With r2SCAN+rVV10, we obtain for La3AsS2 (space group Immm) an unscreened free-electron (Drude) plasma energy of 4.79 eV, a minimum principal-axis bare plasma energy ħω_p,min of 4.64 eV, a position of the lowest plasmon resonance of 1.74 eV, an optical transparency window width ΔE above the plasmon of 0.09 eV, an α<sub>s</sub> (opaque sample) of 51 % and a visible light transmittance of a 10 nm film of 74 %.
Calculations on semi-Heusler CuMnSb with r2SCAN yield an unscreened free-electron (Drude) plasma energy of 1.63 eV, a position of the lowest plasmon resonance of 14.73 eV, an α<sub>s</sub> (opaque sample) of 50 %, a visible light transmittance of a 10 nm film of 21 % and a mean interband ε″ (800–2500 nm) of 17.
With r2SCAN+rVV10, we obtain for La<sub>4</sub>AsSe<sub>3</sub> (space group Pm-3m, cubic) an unscreened free-electron (Drude) plasma energy of 4.64 eV, a position of the lowest plasmon resonance of 1.76 eV, an optical transparency window width ΔE above the plasmon of 0.00 eV, an α<sub>s</sub> (opaque sample) of 52 %, a visible light transmittance of a 10 nm film of 68 % and a mean interband ε″ (800–2500 nm) of 2.0.
With r2SCAN, we obtain for Ca2Ir7Al12 (space group P-6) an unscreened free-electron (Drude) plasma energy of 3.08 eV, a minimum principal-axis bare plasma energy ħω_p,min of 1.91 eV, a position of the lowest plasmon resonance of 18.52 eV, a LSPR quality factor −ε′/ε″ (λ = 633 nm) of 0.02, an α<sub>s</sub> (opaque sample) of 45 % and a visible light transmittance of a 10 nm film of 31 %.
With r2SCAN, we obtain for Ga<sub>2</sub>Pd<sub>6</sub>Sc (space group C2/m, monoclinic) an unscreened free-electron (Drude) plasma energy of 4.85 eV, a minimum principal-axis bare plasma energy ħω_p,min of 4.17 eV, a LSPR quality factor −ε′/ε″ (λ = 633 nm) of 0.14, an α<sub>s</sub> (opaque sample) of 39 %, a visible light transmittance of a 10 nm film of 29 % and a width of the hyperbolic region of 0.00 eV.
With r2SCAN, we obtain for Ir<sub>5</sub>Sc<sub>2</sub>Ge (space group Pbam, orthorhombic) an unscreened free-electron (Drude) plasma energy of 2.84 eV, a minimum principal-axis bare plasma energy ħω_p,min of 2.24 eV, a position of the lowest plasmon resonance of 13.53 eV, an α<sub>s</sub> (opaque sample) of 43 %, a visible light transmittance of a 10 nm film of 16 % and a width of the hyperbolic region of 0.00 eV.
With r2SCAN, we obtain for ZnCo<sub>2</sub>CrN (space group P4/mmm, tetragonal) an unscreened free-electron (Drude) plasma energy of 2.99 eV, a minimum principal-axis bare plasma energy ħω_p,min of 2.27 eV, a position of the lowest plasmon resonance of 15.02 eV, a LSPR quality factor −ε′/ε″ (λ = 633 nm) of 0.08, an α<sub>s</sub> (opaque sample) of 47 % and a visible light transmittance of a 10 nm film of 30 %.
With r2SCAN, we obtain for Ga<sub>16</sub>Os<sub>7</sub>Zr<sub>6</sub> (space group Fm-3m, cubic) an unscreened free-electron (Drude) plasma energy of 2.66 eV, a position of the lowest plasmon resonance of 18.45 eV, a LSPR quality factor −ε′/ε″ (λ = 633 nm) of 0.26, an α<sub>s</sub> (opaque sample) of 40 %, a visible light transmittance of a 10 nm film of 26 % and a mean interband ε″ (800–2500 nm) of 53.
With r2SCAN, we obtain for Cu<sub>2</sub>La<sub>3</sub>Si<sub>4</sub> (space group C2/m, monoclinic) an unscreened free-electron (Drude) plasma energy of 2.80 eV, a minimum principal-axis bare plasma energy ħω_p,min of 1.74 eV, a position of the lowest plasmon resonance of 13.86 eV, an α<sub>s</sub> (opaque sample) of 52 %, a visible light transmittance of a 10 nm film of 31 % and a width of the hyperbolic region of 0.00 eV.
Calculations on CoMgGe (space group P4/nmm, tetragonal) with r2SCAN yield an unscreened free-electron (Drude) plasma energy of 4.47 eV, a minimum principal-axis bare plasma energy ħω_p,min of 4.35 eV, a position of the lowest plasmon resonance of 16.77 eV, a LSPR quality factor −ε′/ε″ (λ = 633 nm) of 0.16, an α<sub>s</sub> (opaque sample) of 47 % and a visible light transmittance of a 10 nm film of 37 %.
With r2SCAN, we obtain for TlAuLi<sub>2</sub> (space group F-43m, cubic) an unscreened free-electron (Drude) plasma energy of 7.13 eV, a position of the lowest plasmon resonance of 2.97 eV, an optical transparency window width ΔE above the plasmon of 0.00 eV, a LSPR quality factor −ε′/ε″ (λ = 633 nm) of 2.9, an α<sub>s</sub> (opaque sample) of 23 % and a visible light transmittance of a 10 nm film of 57 %.
With r2SCAN, we obtain for Sn<sub>2</sub>CuPd (space group P2<sub>1</sub>/m, monoclinic) an unscreened free-electron (Drude) plasma energy of 6.31 eV, a minimum principal-axis bare plasma energy ħω_p,min of 5.28 eV, a position of the lowest plasmon resonance of 14.06 eV, a LSPR quality factor −ε′/ε″ (λ = 633 nm) of 0.79, an α<sub>s</sub> (opaque sample) of 26 % and a visible light transmittance of a 10 nm film of 21 %.